Calculated properties

Ag4Cu (space group C2/c); PET-OMat-S (machine-learned potential); volume of the conventional unit cell: 334.1 Å³; number of atoms in the cell: 20
trigonal SnGe3 (space group No. 164); GFN1-xTB (tight binding); volume of the conventional unit cell: 210.5 Å³; number of formula units Z: 2; volume per atom: 26.31 Å³
orthorhombic ZnIrSc (space group No. 63); r²SCAN; volume of the conventional unit cell: 200.5 Å³; number of formula units Z: 4
tetragonal ZnPbS2 (space group No. 140); GGA-PBE; volume of the conventional unit cell: 343.8 Å³; number of formula units Z: 4
wurtzite-derived Mg2SbN3; r2SCAN+rVV10; volume of the conventional unit cell: 321.8 Å³; number of formula units Z: 4
tetragonal AgY5Se8 (space group No. 82); HSE; volume of the conventional unit cell: 654.8 Å³; number of atoms in the cell: 28
CaGa2Sb (space group P4/mmm); HSE; volume of the conventional unit cell: 93.16 Å³; number of formula units Z: 1
Sc3Ir3Co3Al2In (space group Imm2); GGA-PBEsol; volume of the conventional unit cell (24 atoms): 345.7 Å³
Cu3Au-type Ir3Sc; r²SCAN; volume of the conventional unit cell (Z = 1): 60.16 Å³; volume per atom: 15.04 Å³
monoclinic InZnCa (space group No. 12); r2SCAN+SOC; volume of the conventional unit cell: 284.1 Å³; number of atoms in the cell: 12
monoclinic Ga2Co2La2C (space group No. 12); r²SCAN; volume of the conventional unit cell: 262.6 Å³; number of atoms in the cell: 14
LiTaO3 (space group Pm-3m); GGA-PBE; volume of the conventional unit cell (5 atoms): 60.82 Å³